First-principles data

Compound	Symmetry	Theory	Magnetization M [μ_B/atom]
Ta3MnGa2C2	P3m1, trigonal	r²SCAN	0.37
Mn13Fe11O32	P-1	r2SCAN+U	0.09
Rb4ScPa3Te8	R-3m, rhombohedral	r2SCAN+rVV10	0.00
MgRu2OsGeSi3	P-1, triclinic	r²SCAN	0.00
Ba4FeRuO8	Cmmm, orthorhombic	r2SCAN+U	0.00
AgCrNpO6	P-31c	r2SCAN+U	0.22
Ti2Be2C3	P6_3/mmc, hexagonal	r²SCAN	0.00
KCr3MnH12	P1, triclinic	r²SCAN	0.00